r2SCAN meta-GGA predicts that CaLa₂Cu [P4/mmm] has an average atomic basin volume of calcium from Bader analysis of 23.4 Å3, an average atomic basin volume of lanthanum from Bader analysis of 39.9 Å3 and an average atomic basin volume of copper from Bader analysis of 29.1 Å3. r2SCAN meta-GGA gives Sr2Rh4GeSb3 [P-4m2] an average atomic basin volume of strontium from Bader analysis of 18.3 Å3, an average atomic basin volume of rhodium from Bader analysis of 21.8 Å3, an average atomic basin volume of germanium from Bader analysis of 18.6 Å3 and an average atomic basin volume of antimony from Bader analysis of 23.5 Å3. r2SCAN meta-GGA gives Zr₃PdAu₂Al₃ [P6̄2m] an average atomic basin volume of zirconium from Bader analysis of 14.6 Å3, an average atomic basin volume of palladium from Bader analysis of 29.7 Å3, an average atomic basin volume of gold from Bader analysis of 30.5 Å3 and an average atomic basin volume of aluminum from Bader analysis of 9.9 Å3. r2SCAN meta-GGA predicts that SrTh(CN₂)₃ [R3] has an average atomic basin volume of strontium from Bader analysis of 19.4 Å3, an average atomic basin volume of thorium from Bader analysis of 20.5 Å3, an average atomic basin volume of carbon from Bader analysis of 7.0 Å3 and an average atomic basin volume of nitrogen from Bader analysis of 20.3 Å3.